Computed values

crystal	symmetry	theory	result
rhombohedral Ti₃Ru₄Al	R3̄m	r2SCAN	energy above hull 7 meV/atom; cohesive energy 6.21 eV/atom; states at Fermi level 0.50 per eV per atom; unenhanced Sommerfeld coefficient 9.36 mJ/(mol K²); density 8.45 g/cm³
Ti4Cr2Al3C3	C2/c	r2SCAN	energy above hull 109 meV/atom; cohesive energy 5.52 eV/atom; states at Fermi level 0.39 per eV per atom; unenhanced Sommerfeld coefficient 11.0 mJ/(mol K²); density 4.46 g/cm³
orthorhombic HfCu₅Zn₇	Imm2	r2SCAN	energy above hull 20 meV/atom; cohesive energy 2.92 eV/atom; states at Fermi level 0.42 per eV per atom; unenhanced Sommerfeld coefficient 12.7 mJ/(mol K²); density 9.04 g/cm³; formation energy with spin-orbit coupling -0.141 eV/atom
La3CuSnSe7	P63	r2SCAN+rVV10	vibrational entropy (50 K) 70 J/(mol K); vibrational entropy (100 K) 191 J/(mol K); vibrational entropy (200 K) 366 J/(mol K); vibrational entropy (298 K) 479 J/(mol K); vibrational entropy (600 K) 684 J/(mol K); vibrational entropy (1000 K) 836 J/(mol K)